First-principles data

trigonal CdIr2Sn2 (P-3m1, #164) | HISS | volume 19 Å³/atom
Mg4IrPdGe2 (P-6m2) | HSE06 hybrid DFT | volume 17 Å³/atom